DFT results

[DFT-PBEsol] ZnHg3SeTe3 [R3m, no. 160]: volume of the conventional unit cell (hexagonal axes, 24 atoms) = 750.3 Å³
[DFT-PBEsol] LiCd2AlSe4 [I-4, no. 82]: unit cell volume = 403.0 Å³, number of formula units Z = 2
[DFT (r2SCAN)] Nb2W [I4/mmm]: volume of the conventional unit cell (Z = 2) = 103.3 Å³
[rev-vdW-DF2] Hf3Se4Te2 [P-3m1, no. 164]: volume of the conventional unit cell = 238.7 Å³, number of formula units Z = 1, volume per atom = 26.53 Å³
[DFT (r2SCAN)] Ti7B4O3 [Immm, no. 71]: volume of the unit cell = 282.8 Å³, number of formula units Z = 2
[hybrid DFT (HSE06)] SnO2 [P6_3/mmc, no. 194]: unit cell volume (12 atoms) = 341.2 Å³
[hybrid DFT (HSE06)] La2HfN [Immm]: unit cell volume = 209.6 Å³, number of formula units Z = 2
[DFT-PBEsol] Nd2MnIr4As3 [P-4m2, no. 115]: cell volume V (10 atoms) = 174.6 Å³
[DFT (LDA)] Ru3ZrSi2 [P-3m1, no. 164]: volume of the unit cell = 81.20 Å³, number of atoms in the cell = 6
[DFT (r2SCAN)] Pt2TiGe [Imm2, no. 44]: cell volume V = 542.7 Å³, number of formula units Z = 8, volume per atom = 16.96 Å³
[DFT (r2SCAN)] Cs2PtHgCd [Immm, no. 71]: cell volume = 343.6 Å³, number of formula units Z = 2, volume per atom = 34.36 Å³
[PET-OMAD-S (machine-learned potential)] BaYCuTe3 [Cmcm]: unit cell volume (Z = 4) = 719.2 Å³, volume per atom = 29.96 Å³
[rev-vdW-DF2] Zr3Pt2S7Se3 [P3m1, no. 156]: volume of the unit cell = 326.0 Å³, number of formula units Z = 1
[optB88-vdW] ScB5P6 [Amm2, no. 38]: cell volume = 411.6 Å³, number of atoms in the cell = 24
[DFT-PBEsol] TaWMoC2 [R3m, no. 160]: volume of the conventional unit cell (hexagonal axes) = 177.3 Å³, number of formula units Z = 3, volume per atom = 11.82 Å³
[DFT (r2SCAN)] Pb5C4Ge [I-4m2, no. 119]: cell volume (Z = 2) = 423.3 Å³
[r2SCAN+rVV10] La2Zn5Sn [Cmcm]: volume of the unit cell (32 atoms) = 680.3 Å³
[DFT (r2SCAN)] Ta2W [P4/mmm, no. 123]: unit-cell volume = 103.3 Å³, number of atoms in the cell = 6, volume per atom = 17.22 Å³
[DFT-PBE] HfP [Fm-3m]: cell volume = 143.3 Å³, number of formula units Z = 4
[DFT-PBEsol] Hg2Cd3S4Se [I-4m2, no. 119]: cell volume = 515.0 Å³, number of formula units Z = 2
[DFT (r2SCAN)] ordered GdMg1.5Cd0.5 [P6_3/mmc, no. 194]: unit cell volume = 306.8 Å³, number of atoms in the cell = 12
[revPBE+D3] MgGa2S4 [C2/c, no. 15]: unit cell volume = 1690 Å³, number of atoms in the cell = 84, volume per atom = 20.12 Å³
[PET-OMAD-S (machine-learned potential)] SrIn [Cmcm, no. 63]: unit cell volume (Z = 4) = 273.6 Å³
[DFT-PBEsol] CuAl3 [Pm-3n, no. 223]: unit cell volume = 119.8 Å³, number of formula units Z = 2, volume per atom = 14.98 Å³